Computed values

DFT (r2SCAN) predicts that Na4H3Cl (R-3m) has an E_above_hull of 33 meV/atom, an E_coh per atom of 2.28 eV per atom and a theoretical density of 1.67 g/cm³.
r2SCAN+rVV10 predicts that C32H20Co2N2O8 (C2/m) has an E_above_hull of 205 meV/atom, an E_coh per atom of 5.48 eV per atom and a theoretical density of 1.77 g/cm³.
r2SCAN+U predicts that BaWF6 (C2/m) has an E_above_hull of 0.0 meV/atom and a theoretical density of 5.98 g/cm³.
r2SCAN+U predicts that CaLaCr2O6 (Pmn21) has an E_above_hull of 23 meV/atom and a theoretical density of 5.64 g/cm³.
DFT (r2SCAN) predicts that SrHfWO6 (P-31c) has an E_above_hull of 101 meV/atom, an E_coh per atom of 6.78 eV per atom, a theoretical density of 6.93 g/cm³ and a formation enthalpy with spin-orbit coupling of -3.085 eV per atom.
r2SCAN+U gives CaFeTaO5 (C2/c) an E_above_hull of 47 meV/atom, a theoretical density of 5.60 g/cm³ and a formation enthalpy with spin-orbit coupling of -2.836 eV per atom.
r2SCAN+rVV10 predicts that PuCl2F2 (Cmmm) has an E_above_hull of 150 meV/atom, an E_coh per atom of 4.50 eV per atom, a theoretical density of 5.44 g/cm³ and a formation enthalpy with spin-orbit coupling of -2.907 eV per atom.
DFT (r2SCAN) gives CuCo4GaSe8 (F-43m) an E_above_hull of 8 meV/atom, an E_coh per atom of 3.69 eV per atom and a theoretical density of 6.50 g/cm³.
In the lab, MgTe (phase not stated) shows a cohesive energy of 2.86 eV per atom (heats of formation). In the lab, MgTe (wurtzite, P63mc) shows a density of 3.85 g/cm³ and a formation enthalpy of -209.3 kJ/mol (298 K). r2SCAN+rVV10 predicts that MgTe (P63/m) has an E_above_hull of 101 meV/atom, an E_coh per atom of 3.09 eV per atom, a theoretical density of 3.15 g/cm³ and a formation enthalpy with spin-orbit coupling of -0.919 eV per atom.
DFT (r2SCAN) gives Na3In2RhO6 (C2/m) an E_above_hull of 9 meV/atom, an E_coh per atom of 4.24 eV per atom and a theoretical density of 5.82 g/cm³.
r2SCAN+U predicts that PaNbVO6 (P-31c) has an E_above_hull of 94 meV/atom, a theoretical density of 7.09 g/cm³ and a formation enthalpy with spin-orbit coupling of -3.149 eV per atom.
r2SCAN+U predicts that CoGaAlO4 (P4122) has an E_above_hull of 65 meV/atom and a theoretical density of 5.28 g/cm³.
r2SCAN+rVV10 predicts that Pb3Bi2Se2S4 (R-3m) has an E_above_hull of 5 meV/atom, an E_coh per atom of 3.49 eV per atom, a theoretical density of 7.40 g/cm³ and a formation enthalpy with spin-orbit coupling of -0.455 eV per atom.
r2SCAN+rVV10 predicts that Ag2CdSiTeSe3 (Cm) has an E_above_hull of 62 meV/atom, an E_coh per atom of 3.23 eV per atom, a theoretical density of 5.64 g/cm³ and a formation enthalpy with spin-orbit coupling of -0.340 eV per atom.
DFT (r2SCAN) gives Sr2CuO2Cl2 (I4/mmm) an E_above_hull of 0.0 meV/atom, an E_coh per atom of 4.63 eV per atom and a theoretical density of 4.58 g/cm³.
DFT (r2SCAN) predicts that Li3GaSiO5 (Pna21) has an E_above_hull of 0.0 meV/atom, an E_coh per atom of 5.18 eV per atom and a theoretical density of 3.26 g/cm³.